Simulation summary

| Compound | Space group | Method | Remark | net magnetization [Bohr magnetons per atom] | measured |
|---|---|---|---|---|---|
| rhombohedral NiCaO3 | R-3 | r2SCAN | - | 0.0 | - |
| tetragonal FeGdSi | P4/nmm | r²SCAN+rVV10 | - | 1.8 | saturation moment per atom = 2.37 μB (PbFCl type) |
| trigonal NbInCl6 | P312 | r²SCAN+rVV10 | - | 0.0 | - |
| tetragonal TiRbF5 | P4/m | r2SCAN | - | 0.0 | - |
| tetragonal Ag3K4O4 | I4/mmm | r2SCAN | the magnetic order is undecided | 0.0 | - |
| monoclinic calcium peroxide | C2/c | HSE06 | - | 0.0 | - |
| monoclinic Ta3Ca4NaS12 | P21/c | r2SCAN | - | 0.0 | - |
| tetragonal Cu6NaSe2 | P4/mmm | r²SCAN+rVV10 | - | 0.0 | - |
| orthorhombic silver bromide | Cmmm | r2SCAN | - | 0.0 | - |
| tetragonal CuMn2Ge | P4/nmm | r²SCAN+rVV10 | - | 0.3 | - |
| monoclinic GaLuF6 | P21/c | r2SCAN | - | 0.0 | - |
| BaH3BO4 | R3 | r²SCAN+rVV10 | - | 0.0 | - |
| rhombohedral Eu2LiNaF6 | R-3 | r²SCAN+rVV10 | - | 1.4 | - |
| orthorhombic Al2ScLiO5 | Cmcm | r2SCAN | - | 0.0 | - |
| tetragonal Mn2CaSi2C | P4/mmm | r2SCAN | - | 0.0 | - |
| monoclinic AcIBr2 | P21/m | rev-vdW-DF2 | - | 0.0 | - |